| compound | space group | case | method | result | lab value |
|---|---|---|---|---|---|
| Cd4ZnSe5 | I-4m2 | +1.6% uniaxial strain along [001] | Stillinger-Weber (force field) | V/N 26.8 Å³ per atom | - |
| wurtzite MgO | P63mc | - | LDA | computed band gap E_g 3.51 eV | MgO (phase not stated): band gap = 7.8 eV (bulk value, approximate) |
| Sc2InN3 | P-3m1 | - | PBEsol | lowest Γ-point phonon frequency excluding acoustic modes (imaginary reported as negative) 119.4 1/cm; Tr(κ_L)/3 at room temperature 11.96 W/(m K); κ_ph(300 K) perpendicular to the c axis 13.53 W/(m K); lattice thermal conductivity (κ_xx + κ_yy + κ_zz)/3 at room temperature with one isotope per element 11.97 W/(m K) | - |
| LiAlO2 | P4/nmm | - | r2SCAN+rVV10 | mass per unit volume 2.70 g/cc; decomposition energy ΔE_d (compound minus competing phases) 159 meV atom⁻¹; cohesive energy per atom 5.62 eV per atom | LiAlO2 (γ, P41212): density = 2.55 g/cm³ |
| InSbO4 | I41md | - | r2SCAN+rVV10 with independent particles and HSE06's gap, at long wavelengths | Δn(ω→0) in the IPA 0.078; index of refraction n(λ → ∞) at the independent-particle level 1.97 | - |
| NaSnTeI | Pmm2 | gap: G0W0, wavelength: 1064, thickness: 500 | r2SCAN+rVV10 | computed Kane energy E_P of the lowest direct interband transition 2.42 eV | - |
| Hg10Te9 | P3m1 | - | r2SCAN | net magnetization 0.00 μB per atom | - |
| orthorhombic InVO4 | - | - | r2SCAN | mass per unit volume 4.69 g/cc; cohesive energy per atom 5.35 eV per atom | InVO4 (phase not stated): density = 4.61 g/cm³ (crystalline phase) |